## LiLuO2 (R-3m)
DFT-r2SCAN results
net magnetic moment: 0.00 μB per formula unit

## Zr2TcH2 (I4/mmm)
DFT-r2SCAN results
net magnetic moment: 0.00 μB per formula unit

## BiAlCl6 (P21)
r2SCAN+rVV10 results
net magnetic moment: 0.00 μB per formula unit

## Mg2TiO4 (P4122)
r2SCAN+U results
net magnetic moment: 0.00 μB per formula unit

## Co7Sn (Fm-3m)
optB86b-vdW results
remark: another spin order may be lower
net magnetic moment: 9.91 μB per formula unit

## K2MgV4O12 (P213)
DFT-r2SCAN results
net magnetic moment: 0.00 μB per formula unit

## Sr6PbSn2Se9 (Cm)
r2SCAN+rVV10 results
net magnetic moment: 0.00 μB per formula unit

## Mn2InGe (I4mm)
HSE12s results
remark: doubtful: it relaxed to a cell whose proportions differ from the given one's by over 8%
net magnetic moment: 8.65 μB per formula unit

## NiZn3 (P63/mmc)
DFT-r2SCAN results
net magnetic moment: 0.00 μB per formula unit

## WFe2Al (Fm-3m)
DFT-PBE results
remark: not the ground state
net magnetic moment: 0.89 μB per formula unit

## Na2Yb9Sn3O4 (Cmmm)
r2SCAN+rVV10 results
remark: the magnetic order is undecided
net magnetic moment: 0.23 μB per formula unit

## MgZn2S3 (Cc)
DFT-r2SCAN results
net magnetic moment: 0.00 μB per formula unit

## Fe8Ga (R-3)
DFT-r2SCAN results
net magnetic moment: 20.4 μB per formula unit

## MgSc2O4 (Fd-3m)
DFT-r2SCAN results
net magnetic moment: 0.00 μB per formula unit

## Fe6Ga2Al (C2/m)
DFT-r2SCAN results
net magnetic moment: 15.22 μB per formula unit

## Sc2Te3 (Immm)
r2SCAN+rVV10 results
net magnetic moment: 0.00 μB per formula unit

## Co4NiAl5 (P4/m)
DFT-PBE results
remark: another spin order may be lower
net magnetic moment: 1.08 μB per formula unit

## K3Cr4F12 (R-3)
r2SCAN+U results
net magnetic moment: 15.00 μB per formula unit

## Be2(BO3)(NO3) (P1)
r2SCAN+rVV10 results
net magnetic moment: 0.00 μB per formula unit

## YPt2Al2 (P4/nmm)
DFT-r2SCAN results
net magnetic moment: 0.00 μB per formula unit

## TiCr2O6 (P-31m)
DFT-HSE06 results
remark: another spin order may be lower
net magnetic moment: 4.00 μB per formula unit

## Mn5Co2Ni5 (C2/m)
DFT-PBEsol results
remark: doubtful; another spin order may be lower
net magnetic moment: 12.17 μB per formula unit

## La2Rh4FeSb3 (P-4m2)
rMGGAC results
remark: another spin order may be lower
net magnetic moment: 2.88 μB per formula unit

## NbNi2Be2 (I4/mmm)
DFT-r2SCAN results
net magnetic moment: 0.00 μB per formula unit

## BeTi2O4 (F-43m)
DFT-PBE results
net magnetic moment: 0.00 μB per formula unit

## Ni5PtCo2 (I4/mmm)
DFT-PBEsol results
remark: another spin order may be lower
net magnetic moment: 7.15 μB per formula unit

## TlCu3O6 (Cmmm)
r2SCAN+U results
net magnetic moment: 0.00 μB per formula unit

## TlCu2O2 (Pbcm)
DFT-r2SCAN results
net magnetic moment: 0.00 μB per formula unit

## NaAgAl2Cl8 (I-4)
r2SCAN+rVV10 results
net magnetic moment: 0.00 μB per formula unit

## La2Sc2Sn2C (I4/mmm)
DFT-PBEsol results
net magnetic moment: 0.00 μB per formula unit

## InBS3 (P-1)
r2SCAN+rVV10 results
net magnetic moment: 0.00 μB per formula unit

## Gd2Pd2In (P4/mbm)
DFT-r2SCAN results
net magnetic moment: 0.00 μB per formula unit